Simulation summary

With r2SCAN, we obtain for Sc₂Co₂Si (Immm, #71) a formation energy of -0.5 eV per atom. With r2SCAN, we obtain for Ba4CaCo2N4 (P21/c) a formation energy of -0.6 eV per atom. Calculations on ZnSnN2 (P3m1) with HSE06 yield a formation energy of 0.2 eV per atom. With r²SCAN+rVV10, we obtain for C₆H₄ClIO (P2₁/c, #14) a formation energy of -0.1 eV per atom.